Calculated properties

1. ordered Hg<sub>0.5</sub>Zn<sub>0.5</sub>Se [I-42d]: DFT-r2SCAN elongation of the equilibrium morphology 1.03, equilibrium crystal shape (ECS) flatness 1, relative area of the most exposed facet family in the Wulff construction 63 %, surface energy weighted by Wulff facet area fractions 0.297 J m-2, formation energy E<sub>f</sub> of 5 nm NPs -0.484 eV atom⁻¹, degree of sphericity of the equilibrium crystal habit 0.92
2. Ca2Pt2In [C2/c]: r²SCAN+rVV10 elongation of the equilibrium morphology 1.12, equilibrium crystal shape (ECS) flatness 1.008, relative area of the most exposed facet family in the Wulff construction 17 %, surface energy weighted by Wulff facet area fractions 1.16 J m-2, formation energy E<sub>f</sub> of 5 nm NPs -0.764 eV atom⁻¹, degree of sphericity of the equilibrium crystal habit 0.96
3. Sr<sub>3</sub>Ag<sub>2</sub>Au<sub>3</sub> [Cmcm]: r²SCAN+rVV10 elongation of the equilibrium morphology 1.07, equilibrium crystal shape (ECS) flatness 1.05, relative area of the most exposed facet family in the Wulff construction 28 %, surface energy weighted by Wulff facet area fractions 0.823 J m-2, formation energy E<sub>f</sub> of 5 nm NPs -0.418 eV atom⁻¹, degree of sphericity of the equilibrium crystal habit 0.95
4. BeTe [F-43m]: DFT-r2SCAN elongation of the equilibrium morphology 1, equilibrium crystal shape (ECS) flatness 1, relative area of the most exposed facet family in the Wulff construction 100 %, surface energy weighted by Wulff facet area fractions 0.447 J m-2, formation energy E<sub>f</sub> of 5 nm NPs -0.381 eV atom⁻¹, degree of sphericity of the equilibrium crystal habit 0.90